DFT-r2SCAN run on CaZn2Al [Cmcm] finished: colour CIELAB (L*) = 82, colour CIELAB (a*) = 6, colour CIELAB (b*) = -3, colour CIELAB (C*) = 6